Computed values

According to DFT (r2SCAN), ZrWGe (Pnma) has a formation enthalpy of -0.53 eV atom⁻¹. At the r2SCAN + SOC level, MgAs₂Se₄ (#166) shows a spin splitting ΔEVB of 0.00 meV, a valence-band spin-splitting coefficient α of 0.00 eV Å, a spin splitting ΔCB of 0.00 meV and a linear spin-splitting coefficient of the conduction band of 0.00 eV Å. According to DFT (r2SCAN), Ti₅Al₂Sn (#140) has a zz component of the Al electric-field-gradient tensor in its principal axis system of -1.85 ×10²¹ V/m², a ηQ(Al) of 0.39, a magnitude of e²qQ/h at the Al site of 6.56 MHz, a highest pure quadrupole resonance frequency of aluminum of 1.92 MHz, a zz component of the Sn electric-field-gradient tensor in its principal axis system of 2.09 ×10²¹ V/m² and a ηQ(Sn) of 0.41. According to hybrid DFT (HSE06), CaAlPO (P63mc) has a theoretical electronic band gap of 3.19 eV. According to hybrid DFT (HSE06), MgTiCdGa (#47) has a density of states N(E) averaged over approximately EF ± 0.2 eV of 0.321 states/eV per atom and an average vF of 6.301 10⁵ m/s. According to HSE06 + SOC, CaYCuTe₂Se (#63) has an intrinsic Seebeck coefficient at 600 K of 22 μV K⁻¹ and an intrinsic Seebeck coefficient at 900 K of -27 μV K⁻¹. At the DFT (r2SCAN) level, SrSi₂B₂O₈ (#62) shows a compressive thermal stress along a per unit temperature rise in a fixed cell at 300 K of 1.3 MPa/K, a b-axis thermal pressure coefficient at 300 K of 1.8 MPa/K and a thermal pressure coefficient along the c axis at 300 K of 1.1 MPa/K. At the r2SCAN with HSE06 band edges level, a Mg substitutional on Al in Al₅As₃S₃ (#25) (Wyckoff position 2g (0, 0.35, 0.03)) (remark: further charges may be stable) shows a zero-phonon line for electron capture in charge state 0 of 1.59 eV, a reorganization energy for electron capture by the q = 0 defect of 0.66 eV, a mean energy of the phonons coupled to electron capture by a center of charge 0 of 38 meV, a Huang–Rhys factor (lower bound) for electron capture in the 0 charge state of 17.4, a classical barrier for nonradiative electron capture in the 0 charge state of 0.33 eV and an emission peak energy for radiative electron capture in charge state 0 of 0.94 eV. At the r2SCAN + SOC level, Mn₄AuS₈ (#216) shows a μ_orb of Au (spins ∥ a) of 0.044 μB and a μ_orb of Mn (spins ∥ a) of -0.004 μB. According to DFT (r2SCAN), BaPtAuAl5 (Imm2) has a Ba 5d contribution to N(EF) in states per eV per Ba atom of 0.27, a Pt 5d contribution to N(EF) in states per eV per Pt atom of 0.16, an Au 5d contribution to N(EF) in states per eV per Au atom of 0.064 and an Al 3p contribution to N(EF) in states per eV per Al atom of 0.23. According to r2SCAN+rVV10, SrPbGeS₄ (#11) has a Pb 6s PDOS per atom integrated over occupied states of 2.0, a Pb 6s-band center vs. VBM (occupied states) of -6.92 eV, a Pb 6p PDOS per atom integrated over occupied states of 1.4, a Ge 4s PDOS per atom integrated over occupied states of 1.2, a Ge 4s-band center vs. VBM (occupied states) of -9.97 eV and a Ge 4p PDOS per atom integrated over occupied states of 2.3. At the DFT (r2SCAN) level, RhNbO₄ (#109) shows a bandgap pressure coefficient αP of 3.5 meV/GPa, a theoretical change in band gap per unit volumetric strain of -0.84 eV, a theoretical volume deformation potential of the minimum direct band gap of -0.74 eV and a K of 241 GPa.